{"compound": "BeO", "space_group": "P42/mnm", "method": "DFT (LDA)", "unit-cell volume (8 atoms) [Å³]": 56.38, "volume per atom [Å³]": 7.047}
{"compound": "Cd4SnO5", "space_group": "I4", "method": "DFT (r2SCAN)", "unit-cell volume [Å³]": 274.7, "number of formula units Z": 2, "volume per atom [Å³]": 13.73}
{"compound": "ordered Hf0.8Ti0.2N", "space_group": "I4/m", "method": "PET-OMAD-S (machine-learned potential)", "unit-cell volume (20 atoms) [Å³]": 220.0, "volume per atom [Å³]": 11.00}
{"compound": "ordered GaSb0.25P0.75", "space_group": "P-43m", "method": "DFT-PBE", "unit-cell volume (8 atoms) [Å³]": 183.7, "volume per atom [Å³]": 22.97}
{"compound": "SrLaNb2O6", "space_group": "Fm-3m", "method": "DFT (r2SCAN)", "unit-cell volume [Å³]": 530.0, "number of formula units Z": 4, "volume per atom [Å³]": 13.25}
{"compound": "Al2BiAsTe4", "space_group": "P2/m", "method": "DFT (r2SCAN)", "unit-cell volume (Z = 1) [Å³]": 218.3}
{"compound": "Pb2HgSnSe4", "space_group": "P2/m", "method": "DFT-PBEsol", "unit-cell volume (8 atoms) [Å³]": 210.9}
{"compound": "TiMoCoNi", "space_group": "F-43m", "method": "PET-OMat-S (machine-learned potential)", "unit-cell volume [Å³]": 207.4, "number of formula units Z": 4}